Calculated properties

YRh<sub>2</sub>Pt intermetallic (space group #166) by DFT (r2SCAN) => width of hyperbolic range 0.00 eV, mean interband ε2 from 800 to 2500 nm 66
Sr2Ni3ZnGe4 (space group P-4m2) by DFT (r2SCAN) => width of hyperbolic range 0.00 eV, mean interband ε2 from 800 to 2500 nm 30
Mg<sub>7</sub>Al<sub>3</sub> intermetallic (space group #12) by DFT (r2SCAN) => width of hyperbolic range 0.00 eV, mean interband ε2 from 800 to 2500 nm 69
La<sub>5</sub>AgAl<sub>4</sub> intermetallic (space group #123) by DFT (r2SCAN) => width of hyperbolic range 0.00 eV, mean interband ε2 from 800 to 2500 nm 39
AgIn<sub>4</sub>Ga intermetallic (space group #140) by DFT (r2SCAN) => width of hyperbolic range 0.00 eV, mean interband ε2 from 800 to 2500 nm 87
Sc<sub>2</sub>NiPt<sub>2</sub> intermetallic (space group #71) by DFT (r2SCAN) => width of hyperbolic range 0.00 eV, mean interband ε2 from 800 to 2500 nm 30
LaY<sub>3</sub> intermetallic (space group #187) by DFT (r2SCAN) => width of hyperbolic range 0.00 eV, mean interband ε2 from 800 to 2500 nm 32
Ca<sub>4</sub>Ag<sub>3</sub>Zn intermetallic (space group #25) by DFT (r2SCAN) => width of hyperbolic range 0.00 eV, mean interband ε2 from 800 to 2500 nm 32